formula  symmetry  method  result
C6H6S5  P2_1/c  r²SCAN+rVV10  NN C–H separation 1.09 Å; distance between nearest carbon atoms 1.36 Å; NN C–S separation 1.65 Å
Y5Zr3N8  R-3m  r²SCAN  NN Zr–N separation 2.31 Å; NN Y–N separation 2.38 Å
C10H10Br4Cl2CuN2  C2/c  r²SCAN+rVV10  NN N–H separation 1.03 Å; NN H–C separation 1.08 Å; distance between nearest carbon atoms 1.38 Å; NN C–Cl separation 1.72 Å; NN Cu–Br separation 2.37 Å
RbTlAu2I4  I222  r²SCAN+rVV10  NN Au–I separation 2.59 Å; NN Tl–I separation 3.49 Å; NN Rb–I separation 3.62 Å
C4H14Cl4HgN2  P2_1/c  r²SCAN+rVV10  NN N–H separation 1.03 Å; NN H–C separation 1.09 Å; NN H–Cl separation 2.20 Å; NN Hg–Cl separation 2.49 Å
SrTeS3  P2_12_12_1  r²SCAN+rVV10  NN Te–S separation 2.39 Å; NN Sr–S separation 3.00 Å
CuAuSe4  P2/c  r²SCAN  distance between nearest selenium atoms 2.40 Å; NN Cu–Se separation 2.41 Å; NN Au–Se separation 2.51 Å
TiTeSe  P2/m  r²SCAN+rVV10  NN Ti–Se separation 2.56 Å; NN Ti–Te separation 2.76 Å